DFT results

| Compound | Space group | Method | Calculated height of the onset of absorption above the band gap [eV] |
|---|---|---|---|
| Zr5YBaCs11As12 | P1 | an independent-particle absorption spectrum (r2SCAN, shifted to HSE06's gap) | 0.09 |